Calculated properties

Nd3WO6(BO3) (P6_3), at 600 K by r2SCAN meta-GGA → median phonon mean free path for heat conduction 13 nm, median velocity of the phonons responsible for heat conduction 2.7 km/s, median relaxation time of heat-carrying phonons 4.4 ps
SrAs (P-62m), at 600 K by r2SCAN+rVV10 → median phonon mean free path for heat conduction 13 nm, median velocity of the phonons responsible for heat conduction 2.2 km/s, median relaxation time of heat-carrying phonons 5.6 ps